LiFeSi2O6 in C2/c was studied in HSE06, where its total magnetic moment equals 0.00 μB per formula unit.

Within PBE, Li5Fe2H13 in R-3 is found to have a magnetic moment of 0.00 μB/formula unit.

Nb2ZrBa3O9 in P-3m1, No. 164 was studied in r²SCAN, where its total magnetic moment per formula unit equals 0.47 μB.

PuK2Cl6 in P-3m1, No. 164 was studied in HISS (remark: another spin order may be lower), where its net moment per formula unit equals 4.00 μB.

Zn3Pd2Ca in P6/mmm, No. 191 was studied in r²SCAN, where its net magnetic moment equals 0.00 μB/formula unit.

NaOH in P4/nmm was studied in r2SCAN+rVV10, where its total spin moment equals 0.00 μB per formula unit.

Within HSE06, CsNd2CuSe4 in C2/m (remark: 4f moments left out) is found to have a magnetic moment of 0.00 μB/formula unit.

Within r²SCAN, Cu2CaSr3 in C2/m, No. 12 is found to have a net moment per formula unit of 0.29 μB.

RaFe2P2O8 in P-1, No. 2 was studied in r2SCAN+U, where its magnetic moment equals 0.00 μB per formula unit.

Mn2SrAs2 in P-3m1, No. 164 was studied in vdW-DF-cx (remark: in its own antiferromagnetic order), where its total spin moment equals 0.00 μB per formula unit.

Within HSE06, BaAu2O4 in I41/a is found to have a total magnetic moment per formula unit of 0.00 μB.

YWN2 in P-1 was studied in r2SCANh, where its total spin moment equals 0.00 μB per formula unit.

Within r²SCAN, malayaite (SnCaSiO5) is found to have a magnetic moment per formula unit of 0.00 μB.

Within PBEsol+SOC, Nd2NiO4 in I4/mmm (remark: other calculations of this phase find no net moment) is found to have a total moment μ_tot of 5.21 μB per formula unit.

Within PBEsol+SOC, Fe6SiGe2 in P-62m, No. 189 is found to have a total spin moment of 11.90 μB per formula unit.

PtWSe3 in P-1 was studied in r2SCAN+rVV10, where its total spin moment equals 0.00 μB per formula unit.